hybrid DFT (HSE06) predicts that a nearest-neighbor Vac_In–Zr_In pair in bixbyite In2O3 (remark: the host may rearrange around Zr_In–v_In(+1)) has a metastable transition level above valence band (+1/0) of 1.88 eV and a metastable transition level below conduction band (+1/0) of 0.73 eV. hybrid DFT (HSE06) predicts that the (10-10) surface of SrMg2N2 (space group P-3m1) (ending in half a plane of Sr over MgN, from the bulk band edges) has a surface ionization energy of 2.5 eV.